First-principles data

formula, space group, theory, result
Ni4 Sb1 Sn3, Pmm2, r2SCAN+rVV10, cell volume V (8 atoms) 134.3 Å³
Hf2 N3 Sr1, P-3m1, DFT (r2SCAN), cell volume V (Z = 1) 79.62 Å³
Au1 Pd1, Imma, DFT-PBEsol, cell volume V (Z = 8) 251.4 Å³
scandium aluminate, R3c, hybrid DFT (HSE06), cell volume V (hexagonal axes) 292.5 Å³; number of atoms in the cell 30
Co1 Ge1 Hf1, Pnma, SevenNet-0 (machine-learned potential), cell volume V (Z = 4) 183.5 Å³
H7 Mg1 Ti2, R-3m, DFT-PBE, cell volume V (hexagonal axes) 202.8 Å³; number of formula units Z 3; volume per atom 6.760 Å³
Li1 O8, P-1, BEEF-vdW, cell volume V 107.1 Å³; number of formula units Z 1; volume per atom 11.90 Å³
Ba1 Hf1 O6 Sn1 Sr1, F-43m, TPSS, cell volume V 566.6 Å³; number of atoms in the cell 40
C4O2S4, P21/c, rVV10, cell volume V (Z = 2) 329.8 Å³; volume per atom 16.49 Å³
Bi2 O5 Sr2, Pnma, DFT (r2SCAN), cell volume V (36 atoms) 682.6 Å³; volume per atom 18.96 Å³
Fe1 Hf1 Sc2, Cmcm, DFT (r2SCAN), cell volume V (16 atoms) 321.1 Å³; volume per atom 20.07 Å³
In, Im-3m, vdW-DF-cx, cell volume V 53.63 Å³; number of atoms in the cell 2
Na3 S3 Sb1 Se1, R3m, DFT (r2SCAN), "cell volume V (hexagonal axes, 24 atoms) 577.0 Å³"
barium monosilicide, Pnma, DFT (r2SCAN), cell volume V (8 atoms) 250.2 Å³; volume per atom 31.28 Å³
As1 Pd1 Ti1, Pnma, DFT-PBE, cell volume V (Z = 4) 190.2 Å³; volume per atom 15.85 Å³
Al1 Ge1 La1 O5, C2/c, SevenNet-l3i5+D3(BJ) (machine-learned potential), cell volume V (Z = 4) 385.6 Å³